Simulation summary

r2SCAN+U gives monoclinic Na2Cr(CO3)(SO4) (space group P21/m, no. 11) a dNN(C–O) of 1.25 Å, a dNN(S–O) of 1.46 Å, a dNN(Cr–O) of 2.03 Å and a dNN(Na–O) of 2.29 Å.